Computed values

formula & space group & functional & result \\
\hline
ScYO3 & C2/m & SevenNet-0+D3(BJ) (machine-learned potential) & conventional cell volume (20 atoms) 271.0 Å³; volume per atom 13.55 Å³ \\
CsCl-type ruthenium aluminide & - & PBEsol & conventional cell volume (2 atoms) 26.34 Å³; volume per atom 13.17 Å³ \\
NaAuC2 & P-6m2 & SevenNet-l3i5+D3(BJ) (machine-learned potential) & conventional cell volume 84.27 Å³; number of formula units Z 1; volume per atom 21.07 Å³ \\
orthorhombic silicon diphosphide & Pbam & r2SCAN & conventional cell volume 528.0 Å³; number of formula units Z 8 \\
ZrTiInN & P-3m1 & HSE06 & conventional cell volume 126.2 Å³; number of formula units Z 2; volume per atom 15.78 Å³ \\
Mg2TiO3 & P-3m1 & r²SCAN+U & conventional cell volume (Z = 1) 58.26 Å³ \\
AgGaP2S6 & C2 & optB88-vdW & conventional cell volume 421.4 Å³; number of atoms in the cell 20 \\
Cd2Bi & P6/mmm & PET-OMat-S (machine-learned potential) & conventional cell volume (3 atoms) 80.63 Å³ \\
Ba2AlO3Br & P4/nmm & MACE-MPA-0 (machine-learned potential) & conventional cell volume (Z = 2) 280.8 Å³ \\
Ta2WZrSe8 & P3m1 & optB88-vdW & conventional cell volume (12 atoms) 279.7 Å³ \\
AgNi2Cu3 & P6/mmm & r2SCAN & conventional cell volume 77.32 Å³; number of atoms in the cell 6 \\
Ge6SiC & P3m1 & mBEEF & conventional cell volume 156.8 Å³; number of formula units Z 1 \\